First-principles data

According to DFT (PBEsol), Ba₂ZnTe₂F₂ [P4̄m2, #115] (+1.12% shear, axes [001] and [100]) has a lowest q = 0 optical phonon frequency ν_opt (minus sign if imaginary) of 60.18 cm-1, a mean electronic dielectric constant ε∞ of 5.865 and an orientationally averaged refractive index in the long-wavelength limit of 2.422. At the DFT (r2SCAN) level, ZnGeO₃ [Amm2, #38] shows a lowest q = 0 optical phonon frequency ν_opt (minus sign if imaginary) of 48.95 cm-1. At the DFT (PBEsol) level, Pt₂CuIn [Fm3̄m, #225] shows a lowest q = 0 optical phonon frequency ν_opt (minus sign if imaginary) of 94.61 cm-1. At the PET-OMAD-S (machine-learned potential) level, MgGeO3 [Pbca] shows a lowest q = 0 optical phonon frequency ν_opt (minus sign if imaginary) of 55.07 cm-1. At the HISS level, Pd₃Si [Pm3̄m, #221] shows a lowest q = 0 optical phonon frequency ν_opt (minus sign if imaginary) of -129.6 cm-1. At the DFT (r2SCAN) level, Zr₂CoNi [P2₁/m, #11] ((001) in-plane biaxial strain of -1%) shows a lowest q = 0 optical phonon frequency ν_opt (minus sign if imaginary) of 92.63 cm-1. According to hybrid DFT (HSE06), YCu₃Sb₂ [P3̄m1, #164] has a lowest q = 0 optical phonon frequency ν_opt (minus sign if imaginary) of 51.65 cm-1. According to DFT (PBEsol), Zr6FeBi2 [P-62m] has a lowest q = 0 optical phonon frequency ν_opt (minus sign if imaginary) of 72.13 cm-1.